La2Mg6In3 [#189] was studied in r²SCAN, where its electrons per atom (filled shells, In 5p) equals 3.2 and its band centre from the Fermi level (filled shells, In 5p) equals -1.63 eV.